Calculated properties

| formula | space group | system | functional | remark | result |
|---|---|---|---|---|---|
| Y-In-Al compound Y2InAl | Amm2, #38 | fixed Y2InSn cell | PBEsol | - | λe-ph 0.380; conduction-electron mean free path at 300 K 3.734 nm |
| Y-Ga-Ag compound Y2GaAg | Fm-3m, #225 | - | PBEsol | doubtful: two programs disagree under PBEsol | λe-ph 0.404 |